First-principles data

| Compound | Symmetry | System | Functional | Remark | Result |
|---|---|---|---|---|---|
| SiBiP | Cc | - | hybrid DFT (HSE06) | - | calculated band gap 0.0 eV |
| Mn1 Nb6 Ru1 | I4/mmm | - | r²SCAN + spin-orbit coupling | - | orbital moments (spins along c, Ru) 0.015 μB; orbital moments (spins along a, Ru) 0.009 μB |
| CdTe (cadmium telluride) | - | beryllium hopping between interstitial positions, doubly positive | RPA+ on HSE06's orbitals | this method missed its lab check | migration barrier (in all three dimensions) 0.74 eV |
| Dy1 Na1 P2 S6 | P-1 | - | r²SCAN shifted to the HSE06 gap | - | refractive index at long wavelengths 2.29; electronic permittivity 5.24; refractive index at 589 nm 2.39; birefringence at long wavelengths 0.205; birefringence at 589 nm 0.228; Abbe number 18 |